Simulation summary

Q: What does BEEF-vdW give for MgIr2ZnGa2 (space group P-3m1)?
A: The unit cell volume is 90.64 Å³ and the number of atoms in the cell is 6.

Q: What does DFT-r2SCAN give for Y2BeO4 (space group Pnma)?
A: The volume of the conventional unit cell (28 atoms) is 363.7 Å³.

Task: estimate the PET-OMAD-S (machine-learned potential) result for Nb3Sn (space group P6_3/mmc).
Answer: volume of the unit cell (Z = 2) 147.4 Å³

Q: What does r2SCAN+U give for NaCo4O5 (space group Pm)?
A: The cell volume V (Z = 2) is 191.0 Å³.